First-principles data

Compound	Symmetry	Theory	Result
CaMn2F6	P42/mnm	r2SCAN+U	Bader partial charge averaged over Ca sites 1.69 e; Bader partial charge averaged over Mn sites 1.66 e; Bader partial charge averaged over F sites -0.83 e
BaH2I	Amm2	r2SCAN+rVV10	formation energy relative to the convex hull 33 meV atom⁻¹; cohesive energy per atom 3.16 eV atom⁻¹; crystal density 4.32 g/cm3; formation energy with SOC -1.064 eV atom⁻¹